Simulation summary

intermetallic Nb4W (space group I4/m, #87) was studied in r2SCAN meta-GGA, where its conventional cell volume equals 175.2 Å³ and its number of formula units Z equals 2. Within PET-OMat-S (machine-learned potential), CrFe2Pt9 (space group P4/mmm) is found to have a conventional cell volume (12 atoms) of 178.8 Å³. YAlSe3 (yttrium aluminum selenide) (space group P3m1, #156) was studied in rev-vdW-DF2, where its conventional cell volume (Z = 1) equals 133.6 Å³. intermetallic Cu2RhTi3 (space group P4/mmm, #123) was studied in MACE-MPA-0 (machine-learned potential), where its conventional cell volume equals 88.23 Å³ and its number of formula units Z equals 1.